r2SCAN meta-GGA run on Mg-Cu-Ag-Au compound MgCuAgAu (space group P4/nmm) finished: optical absorption per unit volume of a small spherical particle in water between 400 and 700 nm = 33 μm²/μm³, optical absorption per unit volume of a small spherical particle in water between 700 and 1350 nm = 1.5 μm²/μm³
r2SCAN+rVV10 run on C₈H₉BrN₂O₄ (space group P-1) finished: E_f = -0.3 eV atom⁻¹
vdW-DF2 run on columbite calcium metaniobate finished: computed band gap = 3.6 eV
r2SCAN+rVV10 run on UBrCl4 (space group P-1) finished: magnitude of the spin contribution to the uranium magnetic moment in the presence of SOC = 0.99 μ_B